Calculations on YSeO (Cmce) with SevenNet-l3i5 (machine-learned potential) yield a lowest zone-centre optic mode frequency (negative when imaginary) of 77.20 1/cm.